Calculated properties

Crystal  Symmetry  Theory  Result
Sn$_2$HfSe$_5$Te  Cm  rVV10  cell volume 505.8 Å³; number of atoms in the cell 18
Ag$_3$KF$_6$  Cmmm  r²SCAN  cell volume 327.7 Å³; number of atoms in the cell 20
Zn$_4$MgS$_4$Se  R3m  PBEsol  cell volume (hexagonal axes) 613.9 Å³; number of atoms in the cell 30; volume per atom 20.46 Å³
PbI$_2$  Cmc2$_1$  rVV10  cell volume 514.0 Å³; number of formula units Z 4; volume per atom 42.84 Å³
TiMnLi$_2$F$_8$  I$\bar{4}$  PBE+U  cell volume (Z = 2) 258.0 Å³
B2 AuMg  Pm$\bar{3}$m  PBE  cell volume (2 atoms) 35.68 Å³
WC-type CrC  -  r²SCAN  cell volume (2 atoms) 16.36 Å³
AlIn$_2$AsSb$_2$  I$\bar{4}$m2  PBEsol  cell volume 367.6 Å³; number of atoms in the cell 12